{"formula": "Ba2ErNbO6 (barium erbium niobate)", "sg": "I4/m", "case": "H_i", "xc": "derived from HSE06, and from the study of a defect (r2SCAN, against HSE06's band edges)", "remark": "4f levels left out", "formation energy of H⁺ at hydrogen's donor level [eV]": 2.33}